Calculated properties

| crystal | space group | functional | density of states at the Fermi level [per eV per atom] |
|---|---|---|---|
| TbS | Fm-3m | r2SCAN | 0.42 |
| Rh₅Zn | C2/m | r2SCAN | 1.22 |